First-principles data

Task: estimate the r2SCAN result for Ba3SiO3(PO4)(OH) (C2).
Answer: electron effective mass along the b axis 0.66 m₀, electron mass 12° off the c-axis 0.76 m₀ and electron mass in a direction 12° away from the perpendicular to the b–c plane 1.0 m₀

Task: estimate the r2SCAN result for BaSbO(BO3) (Pnma).
Answer: electron effective mass m_e* along the c direction 0.72 m₀, electron effective mass along the b axis 0.86 m₀ and effective mass of electrons along the crystallographic a axis 1.9 m₀